Si2CSn in I-42d was studied in r²SCAN+D3(BJ), where its conventional cell volume (16 atoms) equals 268.2 Å³.
CoRu3Sn8 in P422 was studied in DFT-PBEsol, where its cell volume equals 226.7 Å³, its number of formula units Z equals 1 and its volume per atom equals 18.89 Å³.
Within r²SCAN+rVV10, In2Sb2Te5 in P-3m1 is found to have a unit cell volume (Z = 1) of 283.7 Å³.
Within PBE+D3(BJ), Se5Te in C2 is found to have a unit cell volume (12 atoms) of 306.7 Å³.
PtCs2C2 in P-3m1 was studied in PET-MAD-S 1.6 (machine-learned potential), where its unit cell volume (Z = 1) equals 144.9 Å³.
NaLaAu2Ge2 in P-3m1 was studied in DFT-PBE, where its conventional cell volume equals 129.8 Å³ and its number of formula units Z equals 1.
Ga7P5As2 in R3m was studied in DFT-r2SCAN, where its unit cell volume (hexagonal axes, 42 atoms) equals 879.5 Å³.
Within DFT-PBEsol, ordered Ba0.5Sr0.5TiO3 in P4/mmm is found to have a unit-cell volume of 121.4 Å³ and a number of atoms in the cell of 10.
NiSn2O5 in P21/m was studied in r²SCAN+U+rVV10, where its unit-cell volume (Z = 2) equals 190.7 Å³.
AlIn6Sb7 in R3 was studied in DFT-r2SCAN, where its cell volume V (hexagonal axes) equals 1439 Å³ and its number of atoms in the cell equals 42.
CdYCsSe3 in Cmcm was studied in DFT-HSE06, where its conventional cell volume (Z = 4) equals 776.2 Å³.
Within DFT-r2SCAN, inverse spinel Ga2NiO4 in Imma is found to have a cell volume (Z = 4) of 282.8 Å³.